First-principles data

Mn₂O₆Ti (P4₂/mnm) / r2SCAN+U / unit cell volume (18 atoms): 173.9 Å³ / volume per atom: 9.660 Å³
H₃OP (R3m) / r2SCAN+D4 / volume of the unit cell (hexagonal axes, 15 atoms): 170.7 Å³
AlGa₂P₂Sb (Imm2) / PET-MAD-S 1.6 (machine-learned potential) / cell volume (Z = 2): 275.1 Å³ / volume per atom: 22.92 Å³
RuSi2 (Cmce) / r²SCAN / volume of the unit cell (48 atoms): 668.6 Å³
WSnS2Se2 (P3m1) / rev-vdW-DF2 / unit cell volume (Z = 1): 131.6 Å³ / volume per atom: 21.93 Å³
C₃Hf₂Zr (I4/mmm) / PBE / unit cell volume (12 atoms): 152.6 Å³
Au₃Cu₄Zn (P4/mmm) / r²SCAN / unit cell volume: 112.6 Å³ / number of atoms in the cell: 8
FeZrBr7 (Pc) / r2SCAN+U+rVV10 / unit cell volume (18 atoms): 625.1 Å³
CrNb₃ (P4/mmm) / PBEsol / unit cell volume: 63.63 Å³ / number of atoms in the cell: 4
P₃Pb (R3̄m) / r2SCAN+rVV10 / unit cell volume (hexagonal axes): 553.9 Å³ / number of formula units Z: 6 / volume per atom: 23.08 Å³
GeMgO₄Zn (Imma) / HSE06 / volume of the unit cell (28 atoms): 285.7 Å³
HfTe (I4₁md) / N12-SX / unit cell volume (8 atoms): 184.8 Å³